{"formula": "orthorhombic GaB₃P₂Sb₂", "sg": "No. 35", "xc": "PBEsol", "conventional cell volume [Å³]": 265.8, "number of formula units Z": 2}
{"formula": "SrAuBi", "sg": "P-6m2", "xc": "r2SCAN", "conventional cell volume [Å³]": 92.01, "number of atoms in the cell": 3}
{"formula": "monoclinic TlSbTe₂", "sg": "No. 12", "xc": "r²SCAN+rVV10", "conventional cell volume (Z = 4) [Å³]": 531.4}
{"formula": "orthorhombic RbPSe₆", "sg": "No. 29", "xc": "RPBE", "remark": "it relaxed far from the starting structure", "conventional cell volume (32 atoms) [Å³]": 1382}
{"formula": "hexagonal CuPdLa₂Ge₂", "sg": "No. 187", "xc": "r2SCAN", "conventional cell volume (6 atoms) [Å³]": 136.0}
{"formula": "orthorhombic Ga₂SiSe", "sg": "No. 43", "xc": "r²SCAN-L", "conventional cell volume (Z = 8) [Å³]": 746.2}
{"formula": "trigonal Ta₆C", "sg": "No. 162", "xc": "HSEsol", "conventional cell volume [Å³]": 114.4, "number of formula units Z": 1, "volume per atom [Å³]": 16.35}
{"formula": "wurtzite MgTe", "sg": "P63mc", "xc": "PBE", "conventional cell volume (4 atoms) [Å³]": 138.5}
{"formula": "triclinic SnPt₄Ge₃Se₄", "sg": "No. 1", "xc": "PBEsol", "conventional cell volume [Å³]": 225.8, "number of formula units Z": 1, "volume per atom [Å³]": 18.82}
{"formula": "AlN", "xc": "LDA", "conventional cell volume (Z = 2) [Å³]": 40.89}
{"formula": "tetragonal Mo₂Co₄ZnLiN₈", "sg": "No. 111", "xc": "r2SCAN", "conventional cell volume (16 atoms) [Å³]": 181.9}
{"formula": "ZnTi₂N MAX phase", "xc": "r2SCAN", "conventional cell volume (8 atoms) [Å³]": 104.4}